DFT results

ThPtGa (space group P-62m) / r²SCAN / energy above the hull (EAH): 0.0 meV atom⁻¹ / atomisation energy per atom: 5.96 eV per atom / total DOS at the Fermi energy: 0.35 per eV per atom / band-structure Sommerfeld coefficient γ_band: 2.43 mJ/(mol K²) / mass density: 12.94 g/cc / formation energy E_f calculated with spin–orbit coupling (SOC): -1.141 eV per atom
non-crystalline 40.7Al2O3–51.9BaO–7.4B2O3 (mol%) / r²SCAN+rVV10 (remark: a learned potential made the glass) / phonon contribution to the entropy at 300 K: 2.38 k_B per atom / phonon zero-point energy: 79.7 meV atom⁻¹
hexagonal La3RhIn3Pb2 (space group P-62m, #189) / r²SCAN / energy above the hull (EAH): 0.0 meV atom⁻¹ / atomisation energy per atom: 4.10 eV per atom / total DOS at the Fermi energy: 0.45 per eV per atom / band-structure Sommerfeld coefficient γ_band: 9.63 mJ/(mol K²) / mass density: 8.53 g/cc / formation energy E_f calculated with spin–orbit coupling (SOC): -0.777 eV per atom
trigonal Rb3Cu2NiF9 (space group P-3m1, #164) / r²SCAN+U / energy above the hull (EAH): 30 meV atom⁻¹ / total DOS at the Fermi energy: 0.11 per eV per atom / band-structure Sommerfeld coefficient γ_band: 3.8 mJ/(mol K²) / mass density: 5.03 g/cc
Sc4ZnC2Sb (space group P-6m2) / r²SCAN / energy above the hull (EAH): 99 meV atom⁻¹ / atomisation energy per atom: 5.07 eV per atom / total DOS at the Fermi energy: 0.37 per eV per atom / band-structure Sommerfeld coefficient γ_band: 7.04 mJ/(mol K²) / mass density: 4.63 g/cc / formation energy E_f calculated with spin–orbit coupling (SOC): -0.654 eV per atom
La3MnAl3Sn2 (space group P-62m) / r²SCAN / energy above the hull (EAH): 61 meV atom⁻¹ / atomisation energy per atom: 4.19 eV per atom / total DOS at the Fermi energy: 0.46 per eV per atom / band-structure Sommerfeld coefficient γ_band: 9.81 mJ/(mol K²) / mass density: 5.81 g/cc / formation energy E_f calculated with spin–orbit coupling (SOC): -0.606 eV per atom
orthorhombic NdPtGe2 (space group Immm, #71) / r²SCAN (remark: 4f levels left out) / energy above the hull (EAH): 0.0 meV atom⁻¹ / total DOS at the Fermi energy: 0.29 per eV per atom / band-structure Sommerfeld coefficient γ_band: 2.76 mJ/(mol K²) / mass density: 9.96 g/cc / formation energy E_f calculated with spin–orbit coupling (SOC): -0.950 eV per atom
hexagonal Ti3Ru3AsP2 (space group P-62m, #189) / a learned potential, harmonic, on a structure that the potential relaxed and DFT didn't / upper-to-lower edge frequency ratio of the lowest phonon band gap (machine-learning potential, 1 if no gap): 1.16 / EZP (ML potential): 42.0 meV atom⁻¹ / S_vib (298 K, MLIP): 239.4 J/(mol K)
monoclinic Sr2PtRuO6 (space group C2/m, #12) / r²SCAN / energy above the hull (EAH): 57 meV atom⁻¹ / atomisation energy per atom: 5.12 eV per atom / total DOS at the Fermi energy: 0.08 per eV per atom / band-structure Sommerfeld coefficient γ_band: 2.0 mJ/(mol K²) / mass density: 6.96 g/cc / formation energy E_f calculated with spin–orbit coupling (SOC): -1.866 eV per atom
tetragonal SrRhGe3 (space group I4mm, #107) / r²SCAN / vib. entropy (50 K): 20.0 J/(mol K) / vib. entropy (100 K): 66.0 J/(mol K) / vib. entropy (200 K): 137.5 J/(mol K) / vib. entropy (298 K): 184.0 J/(mol K) / vib. entropy (600 K): 269.0 J/(mol K) / vib. entropy (1000 K): 332.5 J/(mol K)
LaAg4Ga2 (space group Cmmm) / r²SCAN / energy above the hull (EAH): 36 meV atom⁻¹ / atomisation energy per atom: 3.33 eV per atom / total DOS at the Fermi energy: 0.45 per eV per atom / band-structure Sommerfeld coefficient γ_band: 7.49 mJ/(mol K²) / mass density: 8.40 g/cc
orthorhombic VRuPtAu (space group Pmmm, #47), +3% equibiaxial strain in (100), other strain components zero / PBEsol+DMFT / Sommerfeld coefficient γ: 21.216 mJ/(mol K²)
tetragonal TaAs (space group I4_1md, #109) / r²SCAN / heat capacity per unit mass at 300 K: 0.184 J/g·K / electronic specific heat Cel: 0.2 J/(mol K)
amorphous Ti88Sc12 oxide / r²SCAN+rVV10 (remark: a learned potential made the glass) / phonon contribution to the entropy at 300 K: 2.04 k_B per atom / phonon zero-point energy: 74.3 meV atom⁻¹
tetragonal Sr2Ti2As2OF2(100) (space group I4/mmm, #139), 4.0 Å thin film / PBEsol+DMFT / Sommerfeld coefficient γ: 23.256 mJ/(mol K²)
tetragonal Ba5Pd2Sb (space group I4/mcm, #140) / r²SCAN / energy above the hull (EAH): 37 meV atom⁻¹ / atomisation energy per atom: 3.32 eV per atom / total DOS at the Fermi energy: 0.80 per eV per atom / band-structure Sommerfeld coefficient γ_band: 15.04 mJ/(mol K²) / mass density: 5.68 g/cc / formation energy E_f calculated with spin–orbit coupling (SOC): -0.704 eV per atom
rhombohedral Fe3Rh2 (space group R-3m, #166) / r²SCAN / energy above the hull (EAH): 60 meV atom⁻¹ / atomisation energy per atom: 5.13 eV per atom / total DOS at the Fermi energy: 0.51 per eV per atom / band-structure Sommerfeld coefficient γ_band: 5.95 mJ/(mol K²) / mass density: 9.48 g/cc
CuMg2GeSe4 (space group I-42m) / r²SCAN+rVV10 / energy above the hull (EAH): 132 meV atom⁻¹ / atomisation energy per atom: 3.58 eV per atom / total DOS at the Fermi energy: 0.41 per eV per atom / band-structure Sommerfeld coefficient γ_band: 7.84 mJ/(mol K²) / mass density: 4.20 g/cc
rhombohedral ScInSe2 (space group R-3m, #166) / r²SCAN+rVV10 / vib. entropy (50 K): 32.0 J/(mol K) / vib. entropy (100 K): 73.6 J/(mol K) / vib. entropy (200 K): 132.4 J/(mol K) / vib. entropy (298 K): 170.0 J/(mol K) / vib. entropy (600 K): 238.4 J/(mol K) / vib. entropy (1000 K): 289.2 J/(mol K)
hexagonal Ti2CSb (space group P6_3/mmc, #194) / r²SCAN, harmonic, at constant volume / harmonic heat capacity at 298 K by r2SCAN: 82.8 J/(mol K)
HgAlInSe4 (space group I-4) / GGA-PBEsol / directionally averaged linear coefficient of thermal expansion (CTE) at 300 K: 7.968 ppm/K / Grüneisen constant γ at 300 K: 0.533 / heat capacity Cp at 300 K: 165.34 J/(mol K) / S_298.15: 282.10 J/(mol K)
orthorhombic Zr2Mo (space group Cmcm, #63) / r²SCAN / energy above the hull (EAH): 104 meV atom⁻¹ / atomisation energy per atom: 5.63 eV per atom / total DOS at the Fermi energy: 1.02 per eV per atom / band-structure Sommerfeld coefficient γ_band: 7.17 mJ/(mol K²) / mass density: 7.57 g/cc
tetragonal Pt4Si (space group I4/m, #87) / r²SCAN / energy above the hull (EAH): 114 meV atom⁻¹ / atomisation energy per atom: 5.85 eV per atom / total DOS at the Fermi energy: 0.47 per eV per atom / band-structure Sommerfeld coefficient γ_band: 5.60 mJ/(mol K²) / mass density: 18.1 g/cc / formation energy E_f calculated with spin–orbit coupling (SOC): -0.334 eV per atom
orthorhombic CrCo (space group Pnma, #62), under an applied pressure of 20 GPa / PBEsol+DMFT / Sommerfeld coefficient γ: 5.826 mJ/(mol K²)
hexagonal Zr3PtPd2Al3(10-10) (space group P-62m, #189), 6.0 Å thin film / PBEsol+DMFT / Sommerfeld coefficient γ: 15.228 mJ/(mol K²)
A15 Mo3Ga / PET-OMAD-S (machine-learned potential) / softest optical mode frequency at q = 0 (negative if unstable): 145.5 cm^-1 / directionally averaged linear coefficient of thermal expansion (CTE) at 300 K: 6.478 ppm/K / Grüneisen constant γ at 300 K: 1.732 / heat capacity Cp at 300 K: 93.28 J/(mol K) / S_298.15: 112.96 J/(mol K)
cubic V15Pt (space group Pm-3m, #221) / r²SCAN / energy above the hull (EAH): 0.0 meV atom⁻¹ / atomisation energy per atom: 4.88 eV per atom / total DOS at the Fermi energy: 1.28 per eV per atom / band-structure Sommerfeld coefficient γ_band: 48.3 mJ/(mol K²) / mass density: 7.45 g/cc / formation energy E_f calculated with spin–orbit coupling (SOC): -0.151 eV per atom
monoclinic Ti8CoSb2 (space group C2/m, #12) / r²SCAN / energy above the hull (EAH): 95 meV atom⁻¹ / atomisation energy per atom: 4.60 eV per atom / total DOS at the Fermi energy: 0.64 per eV per atom / band-structure Sommerfeld coefficient γ_band: 16.5 mJ/(mol K²) / mass density: 6.09 g/cc / formation energy E_f calculated with spin–orbit coupling (SOC): -0.300 eV per atom
tetragonal Y4Zr (space group I4/m, #87) / r²SCAN / energy above the hull (EAH): 136 meV atom⁻¹ / atomisation energy per atom: 4.30 eV per atom / total DOS at the Fermi energy: 1.03 per eV per atom / band-structure Sommerfeld coefficient γ_band: 12.15 mJ/(mol K²) / mass density: 4.83 g/cc
CsBiMo2O8 (space group P-3) / r²SCAN / vib. entropy (50 K): 82 J/(mol K) / vib. entropy (100 K): 166 J/(mol K) / vib. entropy (200 K): 289 J/(mol K) / vib. entropy (298 K): 377 J/(mol K) / vib. entropy (600 K): 557 J/(mol K) / vib. entropy (1000 K): 702 J/(mol K)
orthorhombic ZrZn (space group Pnma, #62) / r²SCAN / energy above the hull (EAH): 48 meV atom⁻¹ / atomisation energy per atom: 3.86 eV per atom / total DOS at the Fermi energy: 0.55 per eV per atom / band-structure Sommerfeld coefficient γ_band: 2.60 mJ/(mol K²) / mass density: 6.98 g/cc
orthorhombic La2FeSbO7 (space group Imma, #74) / r²SCAN+U / vib. entropy (50 K): 16 J/(mol K) / vib. entropy (100 K): 58 J/(mol K) / vib. entropy (200 K): 152 J/(mol K) / vib. entropy (298 K): 232 J/(mol K) / vib. entropy (600 K): 400 J/(mol K) / vib. entropy (1000 K): 536 J/(mol K)